First-principles data

PBE+D3 run on InBN2 [P-4m2, no. 115] finished: theoretical smallest direct gap = 0.739 eV